Calculated properties

[r2SCAN] PdRhO4 in P21/c: nearest neighbours (Rh–O) = 1.94 Å, nearest neighbours (Pd–O) = 1.99 Å
[r²SCAN+rVV10] La6As2TeS3 in C2/m: nearest neighbours (La–S) = 2.90 Å, nearest neighbours (La–As) = 3.03 Å, nearest neighbours (La–Te) = 3.18 Å
[r2SCAN] Ca3Mg9Pd2 in Immm: nearest neighbours (Mg–Pd) = 2.73 Å, nearest neighbours (Mg–Mg) = 2.88 Å, nearest neighbours (Ca–Pd) = 3.01 Å, nearest neighbours (Ca–Mg) = 3.33 Å
[r2SCAN] MnCoRuGe in F-43m: nearest neighbours (Co–Ge) = 2.55 Å, nearest neighbours (Mn–Co) = 2.55 Å, nearest neighbours (Mn–Ru) = 2.55 Å
[r2SCAN] Y5Ga2Ge2 in Cmce: nearest neighbours (Ga–Ga) = 2.59 Å, nearest neighbours (Y–Ge) = 2.98 Å
[r²SCAN+rVV10] TlPbInCl6 in P312: nearest neighbours (In–Cl) = 2.53 Å, nearest neighbours (Pb–Cl) = 2.89 Å, nearest neighbours (Tl–Cl) = 3.16 Å
[r2SCAN] Li3Ba2TaN4 in C2/c: nearest neighbours (Ta–N) = 1.95 Å, nearest neighbours (Li–N) = 1.99 Å, nearest neighbours (Ba–N) = 2.78 Å
[r2SCAN] Mg3WPd12 in P4/mmm: nearest neighbours (Pd–Pd) = 2.71 Å, nearest neighbours (W–Pd) = 2.71 Å, nearest neighbours (Mg–Pd) = 2.75 Å